Calculated properties

crystal; symmetry; theory; result
orthorhombic Ti6Co2Ni; #69; DFT-r2SCAN; "cell volume V 520.2 Å³; number of formula units Z 4"
hexagonal Ti6AlSi; #187; DFT-r2SCAN; cell volume V (Z = 1) 127.9 Å³